r²SCAN gives La2PtZn3Ga4 (space group P-4m2) an absorptive part of the interband relative permittivity at 3 eV of 11 and an absorptive part of the interband relative permittivity at 5 eV of 8.6. r²SCAN gives Mg5(BO3)3F (space group Pnma) a rigidity modulus of 84.3 GPa, an elastic modulus (E) of 209 GPa, a ν of 0.24, a ρ of 3.12 g/cm^3, a bulk modulus (K) of 132 GPa and a universal anisotropy index A^U of 0.13. Experiment gives Mg5(BO3)3F (Pnma) a density of 3.1 g/cm³ (calculated from X-ray cell, X-ray diffraction). r2SCAN + SOC gives MnHfV2O6 (space group P1) a spin-only magnetisation of 0.11 T. r2SCAN+rVV10 gives AgSn2Sb2 (space group C2/m) an absorptive part of the interband relative permittivity at 0.5 eV of 13, an absorptive part of the interband relative permittivity at 0.75 eV of 13, an absorptive part of the interband relative permittivity at 1 eV of 13, an absorptive part of the interband relative permittivity at 1.25 eV of 21, an absorptive part of the interband relative permittivity at 1.5 eV of 31 and an absorptive part of the interband relative permittivity at 2 eV of 44.